{"formula": "YAu4In", "sg": "Cmmm", "xc": "DFT (r2SCAN)", "calculated electronic band gap [eV]": 0.00}
{"formula": "TaLi7O6", "sg": "R3, No. 146", "xc": "GW (G₀W₀@r2SCAN)", "calculated electronic band gap [eV]": 7.27}
{"formula": "MgSb2I2", "sg": "R-3m, No. 166", "xc": "HSE06+D3", "calculated electronic band gap [eV]": 1.54}
{"formula": "AlInMnF6", "sg": "P312, No. 149", "xc": "GW (G₀W₀@r2SCAN)", "calculated electronic band gap [eV]": 6.72}
{"formula": "Mn3NiAs4", "sg": "P2/m", "xc": "DFT (r2SCAN)", "calculated electronic band gap [eV]": 0.00}
{"formula": "Sn3Br2I4", "sg": "P-3m1", "case": "at 2 GPa", "xc": "evGW0@PBEsol", "calculated electronic band gap [eV]": 2.30}
{"formula": "PtSrH2Cl8", "sg": "P-1, No. 2", "xc": "hybrid DFT (HSE06)", "calculated electronic band gap [eV]": 3.05}
{"formula": "Zn4MgTe2Se3", "sg": "Cm, No. 8", "xc": "hybrid DFT (HSE06)", "calculated electronic band gap [eV]": 2.20}
{"formula": "AgK3Rb4F8", "sg": "R-3m, No. 166", "xc": "hybrid DFT (HSE06)", "calculated electronic band gap [eV]": 5.32}
{"formula": "PbPo", "sg": "F-43m", "xc": "hybrid DFT (HSE06)", "calculated electronic band gap [eV]": 0.56}
{"formula": "Fr2NpO4", "sg": "I4/mmm", "xc": "hybrid DFT (HSE06)", "calculated electronic band gap [eV]": 3.31}
{"formula": "ytterbium(II) iodide", "sg": "P-3m1, No. 164", "xc": "hybrid DFT (HSE06)", "calculated electronic band gap [eV]": 3.02}
{"formula": "Cd2Pb4S3Se3", "sg": "C2/m, No. 12", "case": "+2.25% axial strain in the [010] direction", "xc": "evGW0@r2SCAN", "calculated electronic band gap [eV]": 0.92}
{"formula": "C7H8N4Te", "sg": "P2_1, No. 4", "case": "biaxial ε_∥ = -2%, (010) plane", "xc": "r2SCAN+D3(BJ)", "calculated electronic band gap [eV]": 1.65}
{"formula": "SrSHI", "sg": "P2_1/m, No. 11", "xc": "hybrid DFT (HSE06)", "calculated electronic band gap [eV]": 4.53}
{"formula": "Cr2CaP2", "sg": "I4/mmm, No. 139", "xc": "DFT (r2SCAN)", "calculated electronic band gap [eV]": 0.00}
{"formula": "Ba4O3", "sg": "R-3m, No. 166", "xc": "DFT (r2SCAN)", "calculated electronic band gap [eV]": 0.00}
{"formula": "dicopper tin trisulfide", "sg": "Cc, No. 9", "case": "HSE06-optimized structure", "xc": "PBEsol with ACBN0's U's", "calculated electronic band gap [eV]": 0.41}
{"formula": "ScB3N4", "sg": "Pm, No. 6", "xc": "DFT (r2SCAN)", "calculated electronic band gap [eV]": 1.09}
{"formula": "CaZr2TeO8", "sg": "Cmmm", "case": "-3% biaxial strain in the (001) plane", "xc": "hybrid DFT (HSE06)", "calculated electronic band gap [eV]": 4.46}
{"formula": "MoWNbSe6", "sg": "Cm, No. 8", "xc": "HSE06+D3(BJ)", "calculated electronic band gap [eV]": 0.00}
{"formula": "NbPbNO2", "sg": "I4cm, No. 108", "xc": "hybrid DFT (HSE06)", "calculated electronic band gap [eV]": 1.90}
{"formula": "C10H20O2Si", "sg": "P-1, No. 2", "xc": "r2SCAN+rVV10", "calculated electronic band gap [eV]": 5.71}
{"formula": "Cu3Co2Ti3", "sg": "P-62m, No. 189", "xc": "hybrid DFT (HSE06)", "calculated electronic band gap [eV]": 0.00}